Calculated properties

NbWSiC₃ [P3m1], biaxially strained by +1.6% in the (101̄0) plane by PET-OMat-S (machine-learned potential) => lowest Γ-point phonon frequency excluding acoustic modes (imaginary reported as negative) 65.88 cm^-1